Q: What does PET-OMat-S (machine-learned potential) give for Zr4InSiC2 (P-6m2)?
A: The unit-cell volume is 139.0 Å³ and the number of atoms in the cell is 8.

Task: estimate the PBEsol result for zinc-blende InSb (F-43m).
Answer: cell volume 277.1 Å³ and number of formula units Z 4

Q: What does LAK give for Al2W3O12 (Pbcn)?
A: The unit cell volume is 1051 Å³ and the number of formula units Z is 4.

Task: estimate the PBEsol result for Ta6NiPt3 (Amm2) (remark: doubtful: it relaxed to a cell whose proportions differ from the given one's by over 8%).
Answer: volume of the unit cell 324.7 Å³ and number of atoms in the cell 20